At the r²SCAN level, MoW₆Zr (space group P4/mmm, #123) shows an energy above hull of 85 meV/atom, a cohesive energy of 7.36 eV/atom, a states at Fermi level of 0.41 per eV per atom, an unenhanced Sommerfeld coefficient of 7.68 mJ/(mol K²), a density of 16.33 g/cm³ and a formation energy with spin-orbit coupling of 0.043 eV/atom.

According to r²SCAN, BaPt₂SbSn (space group P2₁/m, #11) has an energy above hull of 18 meV/atom, a cohesive energy of 4.72 eV/atom, a states at Fermi level of 0.42 per eV per atom, an unenhanced Sommerfeld coefficient of 4.95 mJ/(mol K²), a density of 10.45 g/cm³ and a formation energy with spin-orbit coupling of -0.851 eV/atom.

According to PBEsol+DMFT, CoIn₂NiSb₂ (space group R3m, #160) has an electronic heat capacity coefficient γ of 5.784 mJ/(mol K²).

At the r²SCAN level, AlFeNiSc (space group F-43m, #216) shows an energy above hull of 148 meV/atom, a cohesive energy of 4.57 eV/atom, a states at Fermi level of 0.54 per eV per atom, an unenhanced Sommerfeld coefficient of 5.08 mJ/(mol K²) and a density of 5.52 g/cm³.

According to r²SCAN, YSc3Cu4 (space group P4/mmm) has an energy above hull of 20 meV/atom, a cohesive energy of 4.22 eV/atom, a states at Fermi level of 0.60 per eV per atom, an unenhanced Sommerfeld coefficient of 11.28 mJ/(mol K²) and a density of 5.54 g/cm³.

At the r²SCAN level, Cu2Au6Sn (space group C2/m) shows an energy above hull of 62 meV/atom, a cohesive energy of 3.51 eV/atom, a states at Fermi level of 0.29 per eV per atom, an unenhanced Sommerfeld coefficient of 6.12 mJ/(mol K²), a density of 15.51 g/cm³ and a formation energy with spin-orbit coupling of -0.002 eV/atom.

According to r²SCAN+rVV10, Ba₂BiSb (space group Amm2, #38) has an energy above hull of 73 meV/atom, a cohesive energy of 3.55 eV/atom, a states at Fermi level of 0.25 per eV per atom, an unenhanced Sommerfeld coefficient of 2.40 mJ/(mol K²), a density of 6.20 g/cm³ and a formation energy with spin-orbit coupling of -1.107 eV/atom.

According to r²SCAN, B₁₄Cl₂Li₁₀O₂₅ (space group F23, #196) has an isochoric heat capacity (50 K) of 46 J/(mol K), an isochoric heat capacity (100 K) of 199 J/(mol K), an isochoric heat capacity (200 K) of 495 J/(mol K), an isochoric heat capacity (298 K) of 709 J/(mol K), an isochoric heat capacity (600 K) of 1040 J/(mol K) and an isochoric heat capacity (1000 K) of 1173 J/(mol K).

According to PBEsol+DMFT, FeGe₂Nb(100) (space group P4/nmm, #129) (slab thickness = 3.6 Å) has an electronic heat capacity coefficient γ of 15.916 mJ/(mol K²).

At the r²SCAN level, La2Ni4InGa (space group P-3m1) shows an energy above hull of 72 meV/atom, a cohesive energy of 4.38 eV/atom, a states at Fermi level of 0.68 per eV per atom, an unenhanced Sommerfeld coefficient of 12.72 mJ/(mol K²) and a density of 7.54 g/cm³.

At the r²SCAN level, PaU2S6 (space group Immm) shows an energy above hull of 0.0 meV/atom, a cohesive energy of 5.77 eV/atom, a states at Fermi level of 0.32 per eV per atom, an unenhanced Sommerfeld coefficient of 6.84 mJ/(mol K²), a density of 7.15 g/cm³ and a formation energy with spin-orbit coupling of -1.873 eV/atom.

At the PBEsol+DMFT level, RuTi₃ (space group Cmcm, #63) shows an electronic heat capacity coefficient γ of 10.140 mJ/(mol K²).

According to a learned potential, harmonic, on a structure that the potential relaxed and DFT didn't, AlMg₁₂Na₆O₄₈P₁₂Sc (space group R-3, #148) (element: Mg) has a ratio of the lowest phonon gap's upper edge to its lower (1 if there is no gap) by a learned potential of 1.02, a zero-point energy by a learned potential of 91.2 meV per atom, a vibrational entropy at 298 K by a learned potential of 1168 J/(mol K), a mean frequency of Mg's vibrations by a learned potential of 287 cm⁻¹ and a root-mean-square displacement of Mg along one axis at 298 K by a learned potential of 0.100 Å.

At the r²SCAN level, RuTa₃ (space group Immm, #71) shows an energy above hull of 29 meV/atom, a cohesive energy of 7.83 eV/atom, a states at Fermi level of 0.46 per eV per atom, an unenhanced Sommerfeld coefficient of 4.36 mJ/(mol K²), a density of 15.94 g/cm³ and a formation energy with spin-orbit coupling of -0.294 eV/atom.

At the r²SCAN level, InNTi₃ (space group C2/m, #12) shows an energy above hull of 58 meV/atom, a cohesive energy of 5.19 eV/atom, a states at Fermi level of 0.60 per eV per atom, an unenhanced Sommerfeld coefficient of 7.15 mJ/(mol K²) and a density of 6.03 g/cm³. In the lab, InNTi3 (cubic, Pm-3m) shows a density of 6.15 g/cm³ (X-ray density).

At the r²SCAN level, Sc3HfZr4 (space group Pmm2) shows a cohesive energy of 5.10 eV/atom, a states at Fermi level of 1.10 per eV per atom, an unenhanced Sommerfeld coefficient of 20.72 mJ/(mol K²), a density of 6.01 g/cm³ and a formation energy with spin-orbit coupling of 0.047 eV/atom.